Calculated properties

Eu2SnCl6 (space group #189) was studied in r2SCAN, where its ΔHf equals -2.2 eV/atom.
MnTcCl6 (space group #146) was studied in r2SCAN+rVV10, where its ΔHf equals -1.3 eV/atom.